Calculated properties

formula  symmetry  functional  remark  result
Fr3ScS3  C2/m  r2SCAN+rVV10  -  volume of the unit cell (28 atoms) 1078 Å³
Ba8Ca3Nb5O24  I4/mmm  DFT (r2SCAN)  -  volume of the unit cell (Z = 2) 1196 Å³
HfSi3  Cmcm  DFT (r2SCAN)  -  volume of the unit cell 258.2 Å³; number of atoms in the cell 16
Ru4PtAl5  P4/mmm  MACE-MPA-0 (machine-learned potential)  -  volume of the unit cell (Z = 1) 137.3 Å³
Fe4In2O9  P-3c1  DFT (r2SCAN)  -  volume of the unit cell (Z = 2) 328.5 Å³
Zr2Mo3Ni  R-3m  EAM (force field)  doubtful: it relaxed to a cell whose proportions differ from the given one's by over 8%  volume of the unit cell (hexagonal axes) 310.7 Å³; number of formula units Z 3
Y2Mo4Si3C3  C2/c  DFT (r2SCAN)  -  volume of the unit cell (Z = 4) 678.2 Å³; volume per atom 14.13 Å³
Lu2MgTe4  P2/m  r2SCAN+rVV10  -  volume of the unit cell (7 atoms) 213.9 Å³; volume per atom 30.56 Å³
Ta2TiNb3  R-3m  hybrid DFT (HSE06)  -  volume of the unit cell (hexagonal axes, Z = 3) 323.6 Å³
Co4Ni3  I4/mmm  DFT (r2SCAN)  -  volume of the unit cell 149.3 Å³; number of atoms in the cell 14
HfPd6Cd  P4/mmm  r2SCAN+SOC  -  volume of the unit cell 126.9 Å³; number of formula units Z 1
Ti2Pt2Se5Te3  Pm  rev-vdW-DF2  -  volume of the unit cell 279.5 Å³; number of atoms in the cell 12; volume per atom 23.29 Å³